First-principles data

r2SCAN run on CaWO4 (calcium tungsten oxide) (P2/c) finished: stabilization energy due to electron self-trapping = 0.51 eV, separation between the self-trapped electron level and the bottom of the conduction band = 1.29 eV